Calculations on Ru$_4$Ca$_2$BaSi$_4$ (space group I4mm) with r2SCAN meta-GGA yield a total spin moment per formula unit of 0.00 μB.
With DFT (PBEsol), we obtain for Co$_6$FePd (space group Cmmm) (remark: another spin order may be lower) a net moment of 12.78 μB/formula unit.
With r2SCAN meta-GGA, we obtain for CoMgGe (space group P4/nmm) (remark: the magnetic order is undecided) a total spin moment of 0.00 μB/formula unit.
With DFT (PBE), we obtain for potassium hexachloromolybdate(III) (space group P2$_1$/c) a net magnetic moment of 0.00 μB/formula unit.
With r²SCAN+rVV10, we obtain for SnLiF$_3$ (space group P2$_1$/c) a magnetic moment per formula unit of 0.00 μB.
Calculations on Ag$_5$Co (space group Cmmm) with r²SCAN+rVV10 (remark: not the ground state) yield a magnetic moment of 1.94 μB/formula unit.
Calculations on spinel magnesium ferrite with DFT-LDA (remark: not the ground state) yield a magnetic moment per formula unit of 9.73 μB.
Calculations on Ga$_3$MgSr$_2$ (space group Cm) with r2SCAN meta-GGA yield a net magnetic moment of 0.00 μB per formula unit.